At the r2SCAN level, Ni5MnP (P4/mmm, tetragonal) shows a logarithmic derivative of the magnetic moment with respect to volume of 0.77 and an incompressibility K of 192 GPa.
At the r2SCAN+U level, Co6Ba4F19 (C2, monoclinic) shows a logarithmic derivative of the magnetic moment with respect to volume of -0.01 and an incompressibility K of 65.1 GPa.
According to r2SCAN, CuCaF4 (Pnc2, orthorhombic) has a logarithmic derivative of the magnetic moment with respect to volume of 0.01 and an incompressibility K of 74.4 GPa.
According to r2SCAN+U, W2O5 (tungsten pentoxide) (P2/m, monoclinic) has a logarithmic derivative of the magnetic moment with respect to volume of 0.80 and an incompressibility K of 207 GPa.
At the r2SCAN+rVV10 level, Cr2PSe6 (P-31m, trigonal) shows a logarithmic derivative of the magnetic moment with respect to volume of 0.39 and an incompressibility K of 36.4 GPa.
At the r2SCAN level, Mo2V5Ti (I4/mmm, tetragonal) shows a logarithmic derivative of the magnetic moment with respect to volume of 4.44.
At the r2SCAN level, CeRhSi2 (Cmcm) shows a logarithmic derivative of the magnetic moment with respect to volume of 3.43 and an incompressibility K of 104 GPa.
At the r2SCAN level, Fe7Ti4Ge6 (Im-3m, cubic) shows a logarithmic derivative of the magnetic moment with respect to volume of 1.79 and an incompressibility K of 128 GPa.
According to r2SCAN, Pt2CoTi (P4/mmm, tetragonal) has a logarithmic derivative of the magnetic moment with respect to volume of 1.42 and an incompressibility K of 228 GPa.
According to r2SCAN, PtMgGd (P-62m, hexagonal) has a logarithmic derivative of the magnetic moment with respect to volume of 0.03 and an incompressibility K of 88.3 GPa.
At the r2SCAN level, Mo2EuTlO8 (P4/nnc, tetragonal) shows a logarithmic derivative of the magnetic moment with respect to volume of 0.06 and an incompressibility K of 50.7 GPa.
According to r2SCAN, Ti3V3Sn2 (R32) has a logarithmic derivative of the magnetic moment with respect to volume of 2.04.